Simulation summary

## CdEr2S4 spinel
HSEsol results
cell volume: 1350 Å³
number of atoms in the cell: 56
volume per atom: 24.11 Å³